| Formula | Space group | System | Theory | Remark | Result | measured |
|---|---|---|---|---|---|---|
| Na₂Mg₆C₇O₂₁ | P6̄2c, #190 | - | HSE06 | - | formation energy from the elements -2.0 eV per atom | - |
| BaH₂SiP₄O₁₄ | P1̄, #2 | nitrogen on the oxygen site (site 5 of 7), 7.14% N | HSE06 | doubtful: the result may have an error that comes from the set-up or the analysis | largest single-site spin moment (m_max) 0.300 Bohr magnetons | - |
| MgPt2Al | I4/mmm | - | PBEsol | - | bulk modulus B0 173 GPa | - |
| bismuth tungsten oxide (Bi₆WO₁₂) | R3̄, #148 | - | r²SCAN | - | formation energy from the elements -1.5 eV per atom | - |
| SiSn | Cm | -0.5% biaxial strain in the (001) plane | HSE06 | - | calculated energy gap 0.0 eV | - |
| Ta-Rh-Pd compound Ta₃Rh₃Pd₂ | Pmmm, #47 | - | r²SCAN | - | 44 component of the elastic stiffness tensor in Voigt notation 139 GPa; 55 component of the elastic stiffness tensor in Voigt notation 128 GPa; 66 component of the elastic stiffness tensor in Voigt notation 137 GPa | - |
| ZrSe₂ (zirconium diselenide) | R3̄m, #166 | at 300 K | r2SCAN+rVV10 | - | median speed of heat-carrying phonons along the highest-κ direction 2.4 km/s; median relaxation time τ of the heat carriers in the direction of maximum thermal conductivity 17 ps | - |
| β″-Al₃Mg | - | - | r²SCAN | - | unscreened free-carrier plasma energy ħω_p 9.69 eV; lowest volume plasmon energy Ep 14.74 eV; localized surface plasmon resonance quality factor −ε1/ε2 at 633 nm 1.1; percentage of solar radiation absorbed by an opaque slab 14 %; daylight transmittance of a 10 nm film 7 %; mean ε2 over 800–2500 nm (interband only, no Drude term) 67 | - |
| nickel gallium germanide (Ni₆GaGe) | Fm3̄m, #225 | - | r²SCAN | - | maximum on-site magnetic moment 0.26 Bohr magnetons; magnetic polarization J 0.17 T; magnitude of the spin polarization at the Fermi level 70 %; energy change from FM to the most stable non-FM ordering 10 meV per magnetic atom | - |
| calcium nickel gallium phosphide (Ca₂Ni₄GaP₃) | P4̄m2, #115 | - | r²SCAN | - | occupied P 3p band center relative to the Fermi level -4.34 eV | - |
| cadmium cobalt fluoride (CdCoF₅) | Immm, #71 | spins ferromagnetic | N12 | - | magnetic moment per atom 0.4 μB per atom | - |
| Mg11ZnSe12 | P3m1 | - | HSE06 | - | calculated Eg^SOC 2.54 eV | - |
| cesium sodium phosphide (CsNa₂P) | Pmmn, #59 | - | PBEsol+D3(BJ) | - | atomic volume 29 Å^3/atom | - |
| Fe-Co-Pt compound Fe₂CoPt₆ | Fmmm, #69 | - | r²SCAN | - | bulk modulus B0 234 GPa | - |
| GdFe4B | P6/mmm | - | r²SCAN | - | magnetic moment per atom 0.2 μB per atom | - |
| uranium nickel silicide (UNi₅Si₃) | Pnma, #62 | - | r²SCAN | - | magnetic moment per atom 0.0 μB per atom | - |
| In₈PAs₆Sb | Cm, #8 | neutral missing arsenic atom (site 2 of 6), 32-atom cell | r²SCAN | - | average outward relaxation of the first-neighbor shell around the defect -0.175 Å; maximum host-atom displacement 0.690 Å | - |
| Mn₄Be₃Si₃O₁₂Se | P4̄3n, #218 | - | HSE06 | - | calculated smallest direct gap 4.57 eV | - |
| ZrBrCl₂ | Amm2, #38 | - | r2SCAN+rVV10 | - | first-neighbor distance r(Zr–Cl) 2.53 Å; first-neighbor distance r(Zr–Br) 2.67 Å | - |
| CoNa₂GeO₄ | Pc, #7 | - | r2SCAN+U and HSE06 | - | high-frequency dielectric constant 2.81; vibrational part of the static dielectric constant 3.09; refractive index (RI) 1.68; optical birefringence 0.024; normal-incidence reflectivity from ε∞ 0.064; αel 9.61 Å³ per formula unit | - |
| scandium hafnium iron arsenide (Sc₃Hf₃FeAs₂) | P6̄2m, #189 | - | r²SCAN | - | density 8.21 g cm⁻³ | - |
| Cd₂Mg₄TeSe₅ | P1, #1 | -2% uniaxial strain along [001] | r²SCAN | without LO-TO splitting | highest phonon wavenumber at q = 0 (without LO–TO splitting) 298 cm^-1 | - |
| calcium rhodium arsenide (Ca₂Rh₃As) | R3̄m, #166 | - | r²SCAN | - | 11 component of the elastic stiffness tensor in Voigt notation 211 GPa; 12 component of the elastic stiffness tensor in Voigt notation 75.8 GPa; 13 component of the elastic stiffness tensor in Voigt notation 86.0 GPa; 33 component of the elastic stiffness tensor in Voigt notation 223 GPa; 44 component of the elastic stiffness tensor in Voigt notation 34.6 GPa; 14 component of the elastic stiffness tensor in Voigt notation 6.5 GPa | - |
| rock-salt CaO | Fm-3m | -1.5% uniaxial strain along [110] | HSE06+BSE | - | binding energy of the lowest Q = 0 exciton 0.466 eV; first bright exciton energy EX 5.109 eV; refractive index at λ = 589 nm from the Bethe–Salpeter equation 2.011 | unstrained CaO (Fm-3m): refractive index 1.837 (single crystal, at 589 nm, 298 K) |